Calculated properties

When MoRh5Ga4 [P4/mmm] is calculated with DFT-r2SCAN, the reflectance (450 nm) is 52 %, the reflectance (550 nm) is 53 %, the reflectance (633 nm) is 54 % and the reflectance (650 nm) is 54 %.